r2SCAN predicts that rhombohedral BaFeCoP$_{2}$O$_{8}$ (R3, rhombohedral) has a cell volume (hexagonal axes) of 472.0 Å³, a number of formula units Z of 3 and a volume per atom of 12.10 Å³.
PET-MAD-S 1.6 (machine-learned potential) gives cubic MgPtSn (F$\bar{4}$3m, cubic) a cell volume of 252.6 Å³ and a number of formula units Z of 4.
rVV10 predicts that In5GaTeSe5 (Cm) has a cell volume of 743.9 Å³, a number of formula units Z of 2 and a volume per atom of 31.00 Å³.
MACE-MPA-0 (machine-learned potential) predicts that tetragonal BaRh$_{2}$GeAs (I4mm, tetragonal) has a cell volume of 220.8 Å³ and a number of formula units Z of 2.
r2SCAN predicts that cubic LiSbF$_{4}$ (P2$_{1}$3, cubic) has a cell volume of 320.6 Å³ and a number of formula units Z of 4.
PET-OMat-S (machine-learned potential) gives cubic WO$_{3}$ a cell volume (4 atoms) of 57.39 Å³.
r2SCAN predicts that Al4BNP4 (R3m) has a cell volume (hexagonal axes, Z = 3) of 495.5 Å³ and a volume per atom of 16.52 Å³.
r²SCAN+rVV10 gives zinc-blende CuCl (F$\bar{4}$3m, cubic) a cell volume (Z = 4) of 150.9 Å³ and a volume per atom of 18.86 Å³.